With hybrid DFT (HSE06), we obtain for the Mg_B–Hᵢ pair in cubic BN (remark: shallow levels aren't counted) a highest stable charge of 1 e and a lowest stable charge of -2 e.

Calculations on the C_Si–Pt_Si pair in Si with hybrid DFT (HSE06) (remark: shallow levels aren't counted) yield a highest stable charge of 0 e and a lowest stable charge of -1 e.

With hybrid DFT (HSE06), we obtain for the Al_Y–N_O pair in cubic Y₂O₃ (remark: shallow levels aren't counted) a highest stable charge of 4 e and a lowest stable charge of -1 e.

With hybrid DFT (HSE06), we obtain for the F_O–v_In pair in bixbyite In₂O₃ (No. 206) (remark: the host may rearrange around F_O–v_In(+2); shallow levels aren't counted) a highest stable charge of 2 e.

Calculations on the Sn_In–v_Ga pair in ZnGaInO₄ (No. 10) (an ordered alloy) with hybrid DFT (HSE06) (remark: Sn_In–v_Ga(+3) can rearrange into a lower defect; the host may rearrange around Sn_In–v_Ga(+3); shallow levels aren't counted) yield a highest stable charge of 3 e.

With hybrid DFT (HSE06), we obtain for a vacancy of Ge next to interstitial H in α-quartz GeO2 (P3121) (remark: v_Ge–H_i(+1) can rearrange into a lower defect; v_Ge–H_i can rearrange into a lower defect; shallow levels aren't counted) a highest stable charge of 1 e.

With hybrid DFT (HSE06), we obtain for Mg on Ti's site next to N on O's site in anatase TiO2 (I41/amd) (remark: Mg_Ti–N_O(+5) has rearranged away from the named sites; Mg_Ti–N_O(+5) may not be converged; shallow levels aren't counted) a highest stable charge of 5 e.

With hybrid DFT (HSE06), we obtain for the Zn_Ga–v_Ga pair in GaAs (remark: Zn_Ga–v_Ga(0) can rearrange into a lower defect; the host may rearrange around Zn_Ga–v_Ga(0); Zn_Ga–v_Ga can rearrange into a lower defect; shallow levels aren't counted) a highest stable charge of 0 e.

With hybrid DFT (HSE06), we obtain for Ti on Al's site next to Zn on Al's site in alpha-Al2O3 (R-3c) (remark: shallow levels aren't counted) a highest stable charge of 2 e and a lowest stable charge of -2 e.

With hybrid DFT (HSE06), we obtain for the Cd_In–P_In pair in InP (remark: shallow levels aren't counted) a highest stable charge of 1 e and a lowest stable charge of -1 e.

Calculations on Si on Ga's site next to a vacancy of O in β-Ga2O3 (C2/m) with hybrid DFT (HSE06) (remark: Si_Ga–v_O(+3) has rearranged away from the named sites; shallow levels aren't counted) yield a highest stable charge of 3 e.

Calculations on Al on Zr's site next to La on Zr's site in HfZrO4 (Pc) (an ordered alloy) with hybrid DFT (HSE06) (remark: the host may rearrange around Al_Zr–La_Zr(0); shallow levels aren't counted) yield a highest stable charge of 0 e.

Calculations on the Ge_La–Hᵢ pair in hexagonal La₂O₃ (No. 164) with hybrid DFT (HSE06) (remark: shallow levels aren't counted) yield a highest stable charge of 2 e.

Calculations on the C_Ga–Fe_Ga pair in GaN with hybrid DFT (HSE06) (remark: shallow levels aren't counted) yield a highest stable charge of 2 e and a lowest stable charge of 0 e.

Calculations on the Li_Mg–Sc_Mg pair in MgO with hybrid DFT (HSE06) (remark: shallow levels aren't counted) yield a highest stable charge of 1 e and a lowest stable charge of 0 e.

Calculations on the Mg_Hf–Mg_Hf pair in ferroelectric orthorhombic HfO₂ with hybrid DFT (HSE06) (remark: the host may rearrange around Mg_Hf–Mg_Hf(0); shallow levels aren't counted) yield a highest stable charge of 0 e.

With hybrid DFT (HSE06), we obtain for the Al_Zn–Cl_Se pair in ZnSe (remark: shallow levels aren't counted) a highest stable charge of 2 e.

Calculations on the Si_In–v_In pair in CuAu-type In₀.₅Ga₀.₅As (an ordered alloy) with hybrid DFT (HSE06) (remark: shallow levels aren't counted) yield a highest stable charge of 0 e and a lowest stable charge of -2 e.

Calculations on the Si_Al–Zn_Al pair in AlN with hybrid DFT (HSE06) (remark: shallow levels aren't counted) yield a highest stable charge of 1 e and a lowest stable charge of 0 e.

With hybrid DFT (HSE06), we obtain for the Al_Si–Al_Si pair in sinoite (Si₂N₂O) (remark: shallow levels aren't counted) a highest stable charge of 1 e and a lowest stable charge of -2 e.